DFT results

NpOTe (P4/nmm)
functional: r²SCAN
cell volume: 137.3 Å³
number of atoms in the cell: 6
volume per atom: 22.89 Å³

CsCuRb4Sb2 (R-3m)
functional: r2SCAN+rVV10
unit cell volume (hexagonal axes, 24 atoms): 946.8 Å³
volume per atom: 39.45 Å³

NaCaI3 (Fddd)
functional: r²SCAN
conventional cell volume (80 atoms): 3185 Å³

Ta3Se (P4/nmm)
functional: rev-vdW-DF2
cell volume V (Z = 2): 149.6 Å³